Computed values

formula, space group, theory, formation energy [eV/atom]
La2Pt2IBr, C2/m, rVV10, -1.56
ScSb₃S₆, "P2₁/m, monoclinic", r2SCAN+rVV10, -0.74
B2 terbium bismuthide, -, r2SCAN+rVV10, -0.78
Ag₂HgGeTeSe₃, "P1, triclinic", r²SCAN, -0.22
CsRbV₂N₄, "F-43m, cubic", rev-vdW-DF2, -0.90
ZrVGe, "P4/nmm, tetragonal", r²SCAN, -0.76
TlMoF₄, "C2/c, monoclinic", r2SCAN+U, -2.55
HfAuGa₂, "P4/mmm, tetragonal", r²SCAN, -0.46
MnIn₂I₄, "P2₁/m, monoclinic", r2SCAN+U+rVV10, -0.61
Y₆Sb₂AsSe₃, "C2/m, monoclinic", r2SCAN+rVV10, -1.81
LaAg₄Si₂, "Cmmm, orthorhombic", r²SCAN, -0.31
GdTi(BO₃)₂, "P-1, triclinic", r2SCAN+U, -3.16